Calculated properties

Q: What does r2SCAN meta-GGA give for Cu2Sc3S3 (space group I4/mmm)?
A: The magnetic moment per formula unit is 0.00 μB.

Q: What does r2SCAN meta-GGA give for Mg2VMoO6 (space group R3)?
A: The total spin moment is 3.0 μB per formula unit.

Task: estimate the r²SCAN+rVV10 result for ScNb3(PO4)6 (space group R3).
Answer: net magnetic moment 0.00 μB/formula unit

Task: estimate the r2SCAN meta-GGA result for Mg2Pt3O8 (space group R-3m).
Answer: total magnetic moment 0.00 μB per formula unit